| compound | symmetry | method | result |
|---|---|---|---|
| Hg2ReO5 | P2_1/c | r²SCAN | conventional cell volume (Z = 4) 625.3 Å³ |
| Bi2SnS5 | P2_1/m | r²SCAN | conventional cell volume (16 atoms) 453.1 Å³ |
| LiTl2RhCl6 | P-3m1 | r2SCAN+rVV10 | conventional cell volume 236.8 Å³; number of atoms in the cell 10; volume per atom 23.68 Å³ |
| VRu5Ga4 | P4/mmm | r²SCAN | conventional cell volume (Z = 1) 134.5 Å³; volume per atom 13.45 Å³ |
| Zr4CoNi | I422 | r²SCAN | conventional cell volume 220.1 Å³; number of atoms in the cell 12; volume per atom 18.34 Å³ |
| KPuSnS3 | P2_1/m | r2SCAN+rVV10 | conventional cell volume 355.2 Å³; number of formula units Z 2; volume per atom 29.60 Å³ |
| Sc2BiTe | R-3m | r2SCAN+rVV10 | conventional cell volume (hexagonal axes) 311.8 Å³; number of formula units Z 3 |
| Sr2RuPbO6 | P4/mmm | PBEsol | conventional cell volume 138.0 Å³; number of atoms in the cell 10; volume per atom 13.80 Å³ |
| Pm30MgN30S | R-3 | r²SCAN | conventional cell volume (hexagonal axes, 186 atoms) 3101 Å³ |
| Rb2AgSbI6 | P4/mmm | LAK | conventional cell volume (10 atoms) 460.4 Å³; volume per atom 46.04 Å³ |
| Al4N2PAs | Cm | PBEsol | conventional cell volume (Z = 2) 246.7 Å³; volume per atom 15.42 Å³ |
| Mg4GeSe5 | I4/m | PET-OMAD-S (machine-learned potential) | conventional cell volume (Z = 2) 410.9 Å³; volume per atom 20.55 Å³ |